* layered perovskite Ti$_2$Ca$_3$O$_7$, antisite Ca on the Ti sublattice: r2SCAN with HSE06 band edges zero-phonon energy for electron capture at a centre of charge -1 2.75 eV, Franck–Condon shift for electron capture at charge -1 0.99 eV, average phonon energy ⟨ħω⟩ for electron trapping at a defect of charge -1 52 meV, Huang–Rhys factor (lower bound) for electron capture in the -1 charge state 19.0, classical electron capture barrier ΔE$_b$ (initial charge -1) 0.79 eV, vertical emission energy for radiative electron capture by the -1 state 1.77 eV
* NbAg$_3$Se$_2$S$_2$ (Cmm2, no. 35), F dopant on a S site: r2SCAN+rVV10 with HSE06 band edges zero-phonon line for hole capture in charge state 0 1.19 eV, d$_{FC}$ (hole capture, initial charge state 0) 0.43 eV, average vibrational quantum for hole capture by a center of charge 0 25 meV, Huang–Rhys factor S (lower bound, hole capture, q = 0) 16.9, classical barrier for nonradiative hole capture in charge state 0 0.34 eV, luminescence band maximum for radiative capture of a hole by the defect with charge 0 0.76 eV
* NbCuO$_3$ (P2$_1$/c, no. 14), N dopant on an O site, site 4e at 0.05 0.06 0.81: r2SCAN with HSE06 band edges zero-phonon line for hole capture in charge state -1 1.12 eV, d$_{FC}$ (hole capture, initial charge state -1) 0.30 eV, average vibrational quantum for hole capture by a center of charge -1 36 meV, classical barrier for nonradiative hole capture in charge state -1 0.55 eV, luminescence band maximum for radiative capture of a hole by the defect with charge -1 0.82 eV, luminescence band width at room temperature for capture of a hole by the defect with charge -1 0.32 eV
* Cs2PtC2 (P-3m1), B on C's site: r2SCAN with HSE06 band edges (remark: further charges may be stable) zero-phonon line for hole capture in charge state -1 1.01 eV, d$_{FC}$ (hole capture, initial charge state -1) 0.20 eV, luminescence band maximum for radiative capture of a hole by the defect with charge -1 0.82 eV, luminescence band width at room temperature for capture of a hole by the defect with charge -1 0.24 eV
* double perovskite Ca$_2$NaIO$_6$, missing Ca atom: r2SCAN with HSE06 band edges zero-phonon energy for electron capture at a centre of charge -1 2.70 eV, Franck–Condon shift for electron capture at charge -1 1.55 eV, average phonon energy ⟨ħω⟩ for electron trapping at a defect of charge -1 58 meV, Huang–Rhys factor (lower bound) for electron capture in the -1 charge state 26.9, classical electron capture barrier ΔE$_b$ (initial charge -1) 0.21 eV, vertical emission energy for radiative electron capture by the -1 state 1.14 eV
* hexagonal TiZnO$_3$, interstitial Zn: HSE06 hybrid DFT (remark: further charges may be stable) zero-phonon line for hole capture in charge state +1 3.85 eV, d$_{FC}$ (hole capture, initial charge state +1) 0.87 eV, average vibrational quantum for hole capture by a center of charge +1 78 meV, Huang–Rhys factor S (lower bound, hole capture, q = +1) 11.2, classical barrier for nonradiative hole capture in charge state +1 2.58 eV, luminescence band maximum for radiative capture of a hole by the defect with charge +1 2.99 eV
* ThRb$_2$F$_6$ (P-62m, no. 189), O dopant on a F site, site 3f at 0.22 0 0: r2SCAN with HSE06 band edges zero-phonon energy for electron capture at a centre of charge 0 4.82 eV, Franck–Condon shift for electron capture at charge 0 2.11 eV, average phonon energy ⟨ħω⟩ for electron trapping at a defect of charge 0 34 meV, Huang–Rhys factor (lower bound) for electron capture in the 0 charge state 61.7, vertical emission energy for radiative electron capture by the 0 state 2.71 eV
* GaCd$_2$AgS$_4$ (I-42m, no. 121), missing Ga atom: r2SCAN with HSE06 band edges (remark: further charges may be stable) zero-phonon energy for electron capture at a centre of charge 0 1.05 eV, Franck–Condon shift for electron capture at charge 0 0.20 eV, average phonon energy ⟨ħω⟩ for electron trapping at a defect of charge 0 23 meV, Huang–Rhys factor (lower bound) for electron capture in the 0 charge state 8.5, classical electron capture barrier ΔE$_b$ (initial charge 0) 0.92 eV, vertical emission energy for radiative electron capture by the 0 state 0.85 eV